## YIr3B (Pm-3m)
r2SCAN meta-GGA results
Y-site V_zz: 0.00 ×10²¹ V/m²
B-site V_zz: 0.00 ×10²¹ V/m²

## RbAg2VS4 (Ama2)
r2SCAN+rVV10 results
Rb-site V_zz: -2.84 ×10²¹ V/m²
quadrupole asymmetry parameter for rubidium: 0.57
magnitude of the Rb quadrupole coupling constant: 9.17 MHz
maximum rubidium nuclear quadrupole resonance (NQR) frequency: 4.82 MHz
V-site V_zz: -1.42 ×10²¹ V/m²
quadrupole asymmetry parameter for vanadium: 0.66

## Ca2Pt2Si (C2/c)
r2SCAN meta-GGA results
Ca-site V_zz: 3.86 ×10²¹ V/m²
quadrupole asymmetry parameter for calcium: 0.80
magnitude of the Ca quadrupole coupling constant: 3.81 MHz
maximum calcium nuclear quadrupole resonance (NQR) frequency: 0.761 MHz
Si-site V_zz: -2.04 ×10²¹ V/m²
quadrupole asymmetry parameter for silicon: 0.27

## ScRhIr6 (Fm-3m)
r2SCAN meta-GGA results
Sc-site V_zz: 0.00 ×10²¹ V/m²
Rh-site V_zz: 0.00 ×10²¹ V/m²

## K3InNp2S6 (C2/m)
r2SCAN+rVV10 results
In-site V_zz: 0.41 ×10²¹ V/m²
quadrupole asymmetry parameter for indium: 0.28
magnitude of the In quadrupole coupling constant: 7.65 MHz
maximum indium nuclear quadrupole resonance (NQR) frequency: 1.27 MHz

## Y2Br2Cl (C2/m)
r2SCAN+rVV10 results
Cl-site V_zz: -2.69 ×10²¹ V/m²
quadrupole asymmetry parameter for chlorine: 0.95
magnitude of the Cl quadrupole coupling constant: 5.31 MHz
maximum chlorine nuclear quadrupole resonance (NQR) frequency: 3.02 MHz

## Zr2Pd5Pt (Pbam)
r2SCAN meta-GGA results
Zr-site V_zz: 0.92 ×10²¹ V/m²
quadrupole asymmetry parameter for zirconium: 0.27
magnitude of the Zr quadrupole coupling constant: 3.92 MHz
maximum zirconium nuclear quadrupole resonance (NQR) frequency: 1.16 MHz

## CaMgPBr (R-3m)
r2SCAN+rVV10 results
Ca-site V_zz: 0.30 ×10²¹ V/m²
quadrupole asymmetry parameter for calcium: 0.00
magnitude of the Ca quadrupole coupling constant: 0.293 MHz
maximum calcium nuclear quadrupole resonance (NQR) frequency: 0.063 MHz
Mg-site V_zz: 0.34 ×10²¹ V/m²
quadrupole asymmetry parameter for magnesium: 0.00

## TlNiSO4 (P2_1/m)
r2SCAN+U results
S-site V_zz: 1.04 ×10²¹ V/m²
quadrupole asymmetry parameter for sulfur: 0.96
magnitude of the S quadrupole coupling constant: 1.74 MHz
maximum sulfur nuclear quadrupole resonance (NQR) frequency: 0.993 MHz

## LiBaSF (P4/nmm)
r2SCAN meta-GGA results
F-site V_zz: 1.05 ×10²¹ V/m²
quadrupole asymmetry parameter for fluorine: 0.00

## Zr2Ni9Sn (P4/mmm)
r2SCAN meta-GGA results
Zr-site V_zz: 0.94 ×10²¹ V/m²
quadrupole asymmetry parameter for zirconium: 0.00
magnitude of the Zr quadrupole coupling constant: 3.98 MHz
maximum zirconium nuclear quadrupole resonance (NQR) frequency: 1.19 MHz
Sn-site V_zz: 0.82 ×10²¹ V/m²
quadrupole asymmetry parameter for tin: 0.00

## PdAu6Zn2 (C2/m)
r2SCAN meta-GGA results
Pd-site V_zz: -0.33 ×10²¹ V/m²
magnitude of the Pd quadrupole coupling constant: 5.20 MHz
maximum palladium nuclear quadrupole resonance (NQR) frequency: 1.54 MHz
Zn-site V_zz: -5.02 ×10²¹ V/m²
quadrupole asymmetry parameter for zinc: 0.42